r²SCAN+rVV10 gives monoclinic HgMo3Se6 [No. 12] an average volume per atom of 22.6 Å³ per atom.

DFT (r2SCAN) gives the (101) surface of Lu2Si2O7 [P43212] (ending in O over O, from the bulk band edges) an E_vac − E_CBM of 1.75 eV.

hybrid DFT (HSE06) gives Li3Pm2DyS6 [C2/m] (remark: 4f levels left out) a computed minimum direct energy gap of 3.19 eV.

r²SCAN+rVV10 with HSE06 band edges predicts that Cu on W's site in 2H-WSe2 [P63/mmc] (in the growth that favours it most) has a defect formation energy with EF halfway between the VBM and CBM of 3.12 eV.